{"formula": "lithium fluorosilicate (Li₂SiF₆)", "sg": "P321, #150", "case": "electron transport", "xc": "r²SCAN+SOC", "S (600 K, doping 1e+18 cm⁻³) [μV K⁻¹]": -531, "S (600 K, doping 1e+19 cm⁻³) [μV K⁻¹]": -335, "S (600 K, doping 1e+20 cm⁻³) [μV K⁻¹]": -154}
{"formula": "Sr₃SeS₂", "sg": "Immm, #71", "case": "valence-band holes", "xc": "r²SCAN+SOC", "S (600 K, doping 1e+18 cm⁻³) [μV K⁻¹]": 625, "S (600 K, doping 1e+19 cm⁻³) [μV K⁻¹]": 428, "S (600 K, doping 1e+20 cm⁻³) [μV K⁻¹]": 241, "S (600 K, doping 1e+21 cm⁻³) [μV K⁻¹]": 107}